Cr (space group Im-3m) was studied in DFT (PBEsol) (remark: doubtful), where its cell volume V equals 22.38 Å³ and its number of atoms in the cell equals 2.
Within HISS, rhombohedral Sr₂Sc (space group R-3m) is found to have a unit cell volume (hexagonal axes, 9 atoms) of 389.7 Å³ and a volume per atom of 43.30 Å³.